Compound	Space group	Theory	Remark	Total magnetic moment [μB per formula unit]
Bi15Mg32VO72	P3	r2SCAN	-	0.00
trigonal Mn2Ga2Se5	P-3m1, trigonal	rVV10	not the ground state	9.38
tetragonal Ti3Zn5	P4/mmm, tetragonal	PBE	doubtful	0.37
triclinic Co5H	P-1, triclinic	r2SCAN	-	8.63
triclinic Cs2Ti2TeSe3	P1, triclinic	HSE06	another spin order may be lower	2.0
MnS2	R-3m	N12	other calculations of this phase find no net moment	2.93
Hg2Cd2ZnTe5	I-4m2	r²SCAN+rVV10	-	0.00
trigonal Pt3Ir2Co5	P3m1, trigonal	PBEsol	another spin order may be lower	9.14
monoclinic ThHfO4	P2/c, monoclinic	r2SCAN	-	0.00
BaPb2Br6	P-31m	r²SCAN+rVV10	-	0.00
trigonal Li2BaW2O8	P-3, trigonal	r2SCAN	-	0.00
rhombohedral LiBaCd3P3	R3m, rhombohedral	r²SCAN+rVV10	-	0.00
orthorhombic KAlSiTe4	I222, orthorhombic	r²SCAN+rVV10	-	0.00
TiAgIn	C2/m	r2SCAN	another spin order may be lower	1.07
monoclinic HgWMoSe4	P2_1/m, monoclinic	r²SCAN+rVV10	-	0.00
trigonal Na2Ba3O4	P-3m1, trigonal	r²SCAN+rVV10	-	0.00